{"formula": "Mg3BiSb", "sg": "P3m1", "case": "(01-11) facet, outermost layer Bi, subsurface Mg, from the bulk band edges", "xc": "r2SCAN+rVV10", "E_vac − E_VBM [eV]": 4.75}
{"formula": "Pt2NiGe", "sg": "I4/mcm", "xc": "r²SCAN", "imaginary part of the interband dielectric function at 3 eV": 16, "imaginary part of the interband dielectric function at 5 eV": 8.6}
{"formula": "Na3MnIn3Cl8", "sg": "R-3m", "xc": "r2SCAN+U+rVV10", "effective mass of electrons [m_e]": 0.63}
{"formula": "Ba2Zn2AsPO", "sg": "Cm", "case": "300 K", "xc": "r²SCAN", "κ_L along a in a single 100 nm grain [W m-1 K-1]": 1.7, "b-axis lattice thermal conductivity of a single 100 nm grain [W m-1 K-1]": 2.2, "κ_L ∥ c (within one 100 nm grain) [W m-1 K-1]": 1.4}
{"formula": "Ni2AgS4", "sg": "P2/m", "xc": "MACE-MPA-0 (machine-learned potential)", "lowest zone-center optical phonon frequency (negative if imaginary) [cm^-1]": 59.78}
{"formula": "Ba2CaPd4Ge3", "sg": "P-4m2", "xc": "r²SCAN", "reflectance at 450 nm [%]": 40, "reflectance at 550 nm [%]": 38, "reflectance at 633 nm [%]": 54, "reflectance at 650 nm [%]": 56}
{"formula": "V2AuN", "sg": "R-3m", "xc": "r²SCAN", "magnetization M [μB per atom]": 0.00}
{"formula": "Hf2Zr2TiO10", "sg": "R3m", "xc": "r²SCAN", "effective mass of electrons [m_e]": 3.55}
{"formula": "wurtzite ZnS", "sg": "P63mc", "case": "Pd substituting for Zn, 1 in 18", "xc": "LC-ωPBE", "calculated energy of the lowest unoccupied state relative to the highest occupied state [eV]": 6.217, "net spin magnetization integrated over the cell [μB]": 2, "largest local spin magnetic moment μ_spin [μB]": 1.146}
{"formula": "Au3GaBi2", "sg": "I4/mmm", "case": "in the Au3SnBi2 lattice", "xc": "r²SCAN", "calculated band gap [eV]": 0.00}
{"formula": "hcp Hf", "sg": "P63/mmc", "xc": "BEEF-vdW", "C33 [GPa]": 203, "C44 [GPa]": 55.5, "C66 [GPa]": 57.2, "lab value": "C33 = 196.9 GPa (hcp, single crystal, 298 K, contains 4.1 mass% Zr), C44 = 55.7 GPa (hexagonal, single crystal, 293 K), C66 = 52 GPa (hcp, single crystal, 298 K, contains 4.1 mass% Zr)"}
{"formula": "K3ScBr6", "sg": "P21/c", "xc": "r2SCAN+rVV10", "average net Bader charge per K atom [e]": 0.85, "average net Bader charge per Sc atom [e]": 1.94, "average net Bader charge per Br atom [e]": -0.75}
{"formula": "C6H16ClN", "sg": "P31c", "xc": "r2SCAN+rVV10", "principal EFG component V_zz at the N site [×10²¹ V/m²]": -2.61, "N quadrupolar asymmetry parameter η_Q": 0.00, "magnitude of C_Q(N) [MHz]": 1.29, "highest N NQR frequency [MHz]": 0.969, "principal EFG component V_zz at the Cl site [×10²¹ V/m²]": 1.82, "Cl quadrupolar asymmetry parameter η_Q": 0.00}
{"formula": "alpha-Ga2O3", "sg": "R-3c", "case": "(10-11) surface, ending in O over Ga", "xc": "r²SCAN", "outward relaxation of surface O atoms relative to the slab center [Å]": 0.14}
{"formula": "Zr3Ru3Ge2Si", "sg": "P-62m", "xc": "r²SCAN", "imaginary part of the interband dielectric function at 0.5 eV": 18, "imaginary part of the interband dielectric function at 0.75 eV": 21, "imaginary part of the interband dielectric function at 1 eV": 17, "imaginary part of the interband dielectric function at 1.25 eV": 20, "imaginary part of the interband dielectric function at 1.5 eV": 19, "imaginary part of the interband dielectric function at 2 eV": 27}
{"formula": "NbFe6Al5", "sg": "Immm", "xc": "r²SCAN", "bulk modulus B_0 [GPa]": 110}